compound & symmetry & system & theory & remark & result \\
\hline
hcp Co & P63/mmc & -2.4% uniaxial strain along [1-100] & MACE-MPA-0 (machine-learned potential) & - & energy relative to the unstrained cell 5.130 meV/atom; uniaxial stress, positive in tension -6.346 GPa \\
RbIn4I5 & I4/m & +2.25% biaxial strain in the (001) plane, other dimensions held & PBEsol & - & energy relative to the unstrained cell 5.344 meV/atom; mean in-plane stress, positive in tension 0.855 GPa \\
Co5Al6 & Immm & +1.6% uniaxial strain along [100] & PET-OMat-S (machine-learned potential) & - & energy relative to the unstrained cell 2.661 meV/atom; uniaxial stress, positive in tension 4.209 GPa \\
Sc2Se3 & No. 70 & -1.5% uniaxial deformation along [001] & PBEsol & - & energy relative to the unstrained cell 1.646 meV/atom; uniaxial stress, positive in tension -1.424 GPa \\
ScAlN2 & Pmmn & +1.5% uniaxial strain along [100] & BLYP & - & energy relative to the unstrained cell 2.895 meV/atom; uniaxial stress, positive in tension 6.058 GPa \\
KHI2 & No. 140 & -1.5% biaxial strain parallel to (001) & r2SCAN & - & energy relative to the unstrained cell 1.553 meV/atom; mean in-plane stress, positive in tension -0.486 GPa \\
CS2 & No. 205 & -0.8% biaxial strain parallel to (001) & rev-vdW-DF2 & - & energy relative to the unstrained cell 0.152 meV/atom; mean in-plane stress, positive in tension -0.065 GPa \\
Ta5C3P2 & No. 166 & +1.5% uniaxial deformation along [0001] & PET-OMat-S (machine-learned potential) & - & energy relative to the unstrained cell 1.286 meV/atom; uniaxial stress, positive in tension 1.887 GPa \\
LiNbO3-type ZnTiO3 & - & +1.5% biaxial strain parallel to (0001) & MACE-MPA-0 (machine-learned potential) & - & energy relative to the unstrained cell 5.092 meV/atom; mean in-plane stress, positive in tension 5.053 GPa \\
NbTe4 & No. 124 & +0.75% biaxial strain parallel to (100) & N12 & - & energy relative to the unstrained cell 0.432 meV/atom; mean in-plane stress, positive in tension 0.602 GPa \\
Al4P2AsSb & Amm2 & -1.5% biaxial strain in the (001) plane & PET-OMAD-S (machine-learned potential) & - & energy relative to the unstrained cell 3.101 meV/atom; mean in-plane stress, positive in tension -1.470 GPa \\
In2Si2O7 & No. 11 & -0.75% uniaxial deformation along [100] & r2SCAN & - & energy relative to the unstrained cell 0.338 meV/atom; uniaxial stress, positive in tension -1.085 GPa \\
ordered Ga0.5Al0.5BN2 & No. 6 & +1.5% biaxial strain parallel to (010) & PET-OMat-S (machine-learned potential) & - & energy relative to the unstrained cell 7.249 meV/atom; mean in-plane stress, positive in tension 9.003 GPa \\
rock salt InSe & - & +1.5% biaxial strain parallel to (001) & optB88-vdW & doubtful: the k-mesh, or the interpolation on it, may be too coarse & energy relative to the unstrained cell 3.175 meV/atom; mean in-plane stress, positive in tension 0.870 GPa \\
RuNi2Cu & P-6m2 & -2.25% uniaxial strain along [1-100], other dimensions held & MACE-MPA-0 (machine-learned potential) & - & energy relative to the unstrained cell 6.022 meV/atom; uniaxial stress, positive in tension -7.322 GPa \\
beta-BaB2O4 & - & +2% strain along [0001], no Poisson relaxation & PET-OMat-S (machine-learned potential) & - & energy relative to the unstrained cell 0.796 meV/atom; uniaxial stress, positive in tension 0.842 GPa \\
ZrPd3Au2 & No. 65 & +2% biaxial strain parallel to (001) & MACE-MPA-0 (machine-learned potential) & - & energy relative to the unstrained cell 6.591 meV/atom; mean in-plane stress, positive in tension 2.948 GPa \\
PdMn7 & No. 225 & -3% biaxial strain parallel to (001) & r2SCAN & doubtful & energy relative to the unstrained cell -1.096 meV/atom; mean in-plane stress, positive in tension -0.825 GPa \\
ordered In0.75Ga0.25Se & No. 160 & biaxially strained by +2% in the (0001) plane, cell otherwise fixed & r²SCAN+D3(BJ) & - & energy relative to the unstrained cell 6.485 meV/atom; mean in-plane stress, positive in tension 1.831 GPa \\
3C-SiC & No. 216 & +0.5% biaxial strain parallel to (111) & PBEsol & - & energy relative to the unstrained cell 0.863 meV/atom; mean in-plane stress, positive in tension 2.906 GPa \\
RbBrF2 & No. 166 & biaxially strained by -2.25% in the (0001) plane, cell otherwise fixed & r²SCAN+D3(BJ) & - & energy relative to the unstrained cell 3.570 meV/atom; mean in-plane stress, positive in tension -1.022 GPa \\
CdZnIn4O8 & R3m & +0.8% biaxial strain in the (0001) plane & MACE-MPA-0 (machine-learned potential) & - & energy relative to the unstrained cell 1.278 meV/atom; mean in-plane stress, positive in tension 1.834 GPa \\
Si & No. 12 & +2% uniaxial deformation along [100] & SCC-DFTB (tight binding) & - & energy relative to the unstrained cell 3.481 meV/atom; uniaxial stress, positive in tension 2.641 GPa \\
BiOI & - & sheet, +2.25% biaxial strain in its plane & SevenNet-0 (machine-learned potential) & - & energy relative to the unstrained cell 8.137 meV/atom; mean in-plane stress, positive in tension 2.059 N/m \\